At the DFT (LDA) level, ordered Cu2SnTe2.5S0.5 in P1 (remark: doubtful: it includes the strain energy of another functional's geometry) shows an E_f of -0.03 eV per atom. According to DFT-r2SCAN, La3MnPd12 in P4/mmm has an E_f of -0.69 eV per atom.